{"compound": "TiNiAl3", "space_group": "Cmcm", "method": "MACE-MPA-0 (machine-learned potential)", "remark": "doubtful: it relaxed to a cell whose proportions differ from the given one's by over 8%", "unit cell volume [Å³]": 294.2, "number of formula units Z": 4}
{"compound": "NdTaO4 (neodymium tantalum oxide)", "space_group": "P2/c, No. 13", "method": "PET-OMat-S (machine-learned potential)", "unit cell volume (12 atoms) [Å³]": 162.3, "volume per atom [Å³]": 13.52}
{"compound": "MgScPdZn", "space_group": "Imm2", "method": "r2SCAN", "unit cell volume [Å³]": 137.5, "number of formula units Z": 2}
{"compound": "Lu-Zr-Cd-Tl compound LuZrCdTl5", "space_group": "Pmmm, No. 47", "method": "r2SCAN", "unit cell volume [Å³]": 194.5, "number of formula units Z": 1}
{"compound": "2H-VSe2", "space_group": "P63/mmc", "method": "r2SCAN+rVV10", "unit cell volume [Å³]": 123.0, "number of formula units Z": 2}
{"compound": "SrCu2O2 (strontium copper oxide)", "space_group": "I41/amd, No. 141", "method": "HSEsol", "unit cell volume (Z = 4) [Å³]": 284.4}
{"compound": "H2Ca2O3", "space_group": "P-3m1, No. 164", "method": "LDA", "unit cell volume [Å³]": 77.24, "number of atoms in the cell": 7}
{"compound": "YRhPtAu", "space_group": "Pmmm", "method": "r2SCAN", "unit cell volume (4 atoms) [Å³]": 69.78}